Simulation summary

the Sr-Pd compound SrPd in Cmcm, #63 was studied in DFT-r2SCAN, where its volume-specific absorption cross-section σ_abs/V of a small sphere in H₂O (400–700 nm) equals 24 μm²/μm³ and its volume-specific absorption cross-section σ_abs/V of a small sphere in H₂O (700–1350 nm) equals 6.9 μm²/μm³.